At the r2SCAN level, NaO3RbV in Cmcm (remark: another spin order may be lower) shows a total spin moment of 1.00 μB/formula unit. At the rev-vdW-DF2 level, MnNiPdSe6 in P312 (remark: not the ground state) shows a total spin moment per formula unit of 2.71 μB. According to r2SCAN, Ir3Zr7 in P63mc has a total spin moment per formula unit of 0.00 μB. At the r2SCAN+U level, CeCs2Np3O12 in R-3m shows a magnetic moment of 1.00 μB/formula unit. According to PBE, O4TaTi in P-421m (remark: other calculations of this phase find no net moment) has a magnetic moment per formula unit of 0.91 μB. At the r2SCAN+rVV10 level, Cs5CuI4 in P4/m shows a net moment per formula unit of 0.00 μB. At the r2SCAN level, Sc4BN5 in P21 shows a total magnetic moment of 0.00 μB/formula unit. According to HSE06, AlCoNbRu in F-43m (remark: other calculations of this phase find no net moment) has a magnetic moment of 1.0 μB/formula unit.